Calculated properties

We ran r²SCAN on Y₃Pt₂AgIn₃ (No. 189) and found that its cell volume (9 atoms) is 198.2 Å³.
When K₂BeSnSb₂ (No. 160) is calculated with r²SCAN, the cell volume (hexagonal axes, Z = 3) is 578.7 Å³.
When Rh₅Ag₃ (No. 25) is calculated with GGA-PBEsol, the unit cell volume is 117.1 Å³ and the number of atoms in the cell is 8.
We ran WC on CuNiP (F-43m) and found that its unit cell volume is 149.2 Å³ and its number of atoms in the cell is 12.
When Si3Ge5 (P-43m) is calculated with GGA-PBEsol, the unit cell volume is 174.4 Å³ and the number of formula units Z is 1.
When Sr₂FeTi₂N₅ (No. 71) is calculated with r²SCAN, the cell volume (20 atoms) is 264.0 Å³.
When Ni₂PdIn₂ (No. 156) is calculated with r²SCAN, the unit cell volume (Z = 1) is 81.88 Å³ and the volume per atom is 16.38 Å³.
When CaMg2Bi2 (P-3m1) is calculated with r²SCAN+D4, the cell volume V is 148.8 Å³ and the number of formula units Z is 1.
When SbTeSe (No. 12) is calculated with GGA-PBEsol, the cell volume V is 351.1 Å³, the number of formula units Z is 4 and the volume per atom is 29.26 Å³.
When TaW₂Mo (No. 44) is calculated with GGA-PBEsol, the unit-cell volume (Z = 2) is 128.0 Å³ and the volume per atom is 16.00 Å³.
We ran r²SCAN+rVV10 on La₃GeSe₆ (No. 36) and found that its cell volume is 1185 Å³ and its number of formula units Z is 4.
We ran r²SCAN on CeMg₈Zn (No. 8) and found that its cell volume is 900.0 Å³ and its number of atoms in the cell is 40.
We ran r²SCAN on Ti12Co14Al33 (R3m) and found that its volume of the conventional unit cell (hexagonal axes, 177 atoms) is 2441 Å³.
When ZrTaC₂ (No. 123) is calculated with r²SCAN, the unit-cell volume is 48.00 Å³ and the number of formula units Z is 1.
When Rb₂TlCl₅ (No. 107) is calculated with GGA-PBEsol, the volume of the unit cell is 529.3 Å³, the number of formula units Z is 2 and the volume per atom is 33.08 Å³.
When Mn₂PbSn₂ (No. 64) is calculated with GGA-PBE, the conventional cell volume is 847.2 Å³, the number of formula units Z is 8 and the volume per atom is 21.18 Å³.